Simulation summary

r2SCAN+rVV10 run on C3H6N8Na2O4 in P-1 finished: elastic constant (C45) = -0.9 GPa, elastic constant (C46) = -7.3 GPa, elastic constant (C56) = -0.3 GPa
DFT (r2SCAN) run on ScMg3Zn8 in P3m1 finished: elastic constant (C11) = 146 GPa, elastic constant (C12) = 54.0 GPa, elastic constant (C13) = 39.0 GPa, elastic constant (C33) = 161 GPa, elastic constant (C44) = 44.2 GPa, elastic constant (C14) = -4.4 GPa
DFT (r2SCAN) run on Lu in R-3m finished: elastic constant (C11) = 100 GPa, elastic constant (C12) = 29.4 GPa, elastic constant (C13) = 18.8 GPa, elastic constant (C33) = 87.6 GPa, elastic constant (C44) = 31.6 GPa, elastic constant (C14) = 5.6 GPa
DFT (r2SCAN) run on SrSnO3 in C2/m finished: elastic constant (C11) = 156 GPa, elastic constant (C12) = 98.2 GPa, elastic constant (C13) = 70.8 GPa, elastic constant (C22) = 223 GPa, elastic constant (C23) = 87.7 GPa, elastic constant (C33) = 172 GPa